Computed values

At the DFT (r2SCAN) level, triclinic BePSb₃Si₂Zn in P1 shows a volume of the unit cell (8 atoms) of 189.3 Å³.

According to r2SCAN+rVV10, tetragonal Al₃Ga₂NaRu₄ in P4/mmm has a volume of the unit cell of 146.1 Å³ and a number of formula units Z of 1.

At the DFT-LDA level, cubic AgCl₆Cs₂Rh in Fm-3m shows a volume of the unit cell of 951.0 Å³ and a number of atoms in the cell of 40.

At the DFT (PBEsol) level, monoclinic Ag₃CoNi₂Pt₆ in Pm shows a volume of the unit cell (12 atoms) of 173.8 Å³ and a volume per atom of 14.48 Å³.